AMSET (r2SCAN's bands fitted to HSE06's, with spin-orbit coupling) predicts that Li4CaSeS2 in R-3m (temperature: 300, bands: hse06, carriers: holes, doping: 19) has a Fröhlich scattering fraction for holes in the impurity-free crystal at 300 K of 90 %, an inverse hole lifetime due to polar phonons in the impurity-free crystal at 300 K of 80.4 per ps and a Seebeck coefficient calculated with AMSET at 300 K and a hole concentration of 10¹⁹ cm⁻³ of 289 uV/K.
AMSET (r2SCAN's bands fitted to HSE06's, with spin-orbit coupling) predicts that ZnBeI4 in I-4 (temperature: 300, bands: hse06, carriers: holes, doping: 19) has a Fröhlich scattering fraction for holes in the impurity-free crystal at 300 K of 91 %, a p-type conductivity at p = 10¹⁹ cm⁻³ and 300 K (AMSET) of 28 S/cm and a Seebeck coefficient calculated with AMSET at 300 K and a hole concentration of 10¹⁹ cm⁻³ of 310 uV/K.
AMSET (r2SCAN's bands fitted to HSE06's, with spin-orbit coupling) gives Cs2NaBiBr6 in I4/m (temperature: 300, bands: hse06, carriers: holes, doping: 19) a Fröhlich scattering fraction for holes in the impurity-free crystal at 300 K of 98 %, an inverse hole lifetime due to polar phonons in the impurity-free crystal at 300 K of 776.5 per ps, a p-type conductivity at p = 10¹⁹ cm⁻³ and 300 K (AMSET) of 2 S/cm and a Seebeck coefficient calculated with AMSET at 300 K and a hole concentration of 10¹⁹ cm⁻³ of 469 uV/K.
r2SCAN gives NaHSe in R3m (temperature: 300, carriers: holes, doping: 19) a Fröhlich scattering fraction for holes in the impurity-free crystal at 300 K of 85 %, an inverse hole lifetime due to polar phonons in the impurity-free crystal at 300 K of 287.5 per ps, a deformation potential constant for holes of 0.7 eV and a high-frequency dielectric constant ε∞ used in the AMSET calculation of 3.6.
r2SCAN gives AgCl in P63/mmc (temperature: 300, carriers: holes, doping: 19) a Fröhlich scattering fraction for holes in the impurity-free crystal at 300 K of 97 %, a deformation potential constant for holes of 3.4 eV and a high-frequency dielectric constant ε∞ used in the AMSET calculation of 4.5.
r2SCAN predicts that ZnB2S4 in I-4 (temperature: 300, carriers: holes, doping: 19) has a Fröhlich scattering fraction for holes in the impurity-free crystal at 300 K of 81 %, a deformation potential constant for holes of 0.9 eV, a high-frequency dielectric constant ε∞ used in the AMSET calculation of 6.1, a static permittivity entered in the AMSET transport calculation of 8.2 and a ħω_po of 41 meV.